Compound & Symmetry & Method & Absorptive part ε_2 of the interband dielectric function averaged from 800 to 2500 nm \\
\hline
BaGa₃Ge & I4mm & DFT-r2SCAN & 35 \\
Hf₆MgZr & Amm2 & DFT-r2SCAN & 47 \\
ZrZn11 & I41/amd & DFT-r2SCAN & 43 \\
Ba2AuZn & P4/mmm & DFT-r2SCAN & 17 \\
RhRuTiZn & P4mm & DFT-r2SCAN & 25 \\
B₆FeY₂ & Pbam & DFT-r2SCAN & 16 \\
LaPdSiN & P4/nmm & DFT-r2SCAN & 16 \\
ZrNb2Si2 & P4/mbm & DFT-r2SCAN & 40 \\